NaYb$_{2}$F$_{7}$ (Cmm2, no. 35) by r²SCAN => m$_{e}$*[001] 13 m_0
P63cm YInO3(10-10) on I-42d CuInTe2(001) by r2SCAN+rVV10 with HSE06 band edges => band offset VBM(YInO$_{3}$) − VBM(CuInTe$_{2}$) -2.63 eV, band offset CBM(YInO$_{3}$) − CBM(CuInTe$_{2}$) 0.112 eV